* N2 Nb1 Y1 (P-6m2): r2SCAN unit cell volume 197.1 Å³, number of formula units Z 4
* Pt3 V2 (I4/mmm): LDA unit cell volume (Z = 2) 137.2 Å³
* NbRu2Al (P4/mmm): MACE-MPA-0 (machine-learned potential) cell volume V 59.78 Å³, number of formula units Z 1, volume per atom 14.95 Å³
* Cu2 Lu1 O4 (C2/c): r2SCAN+U volume of the unit cell (28 atoms) 294.8 Å³, volume per atom 10.53 Å³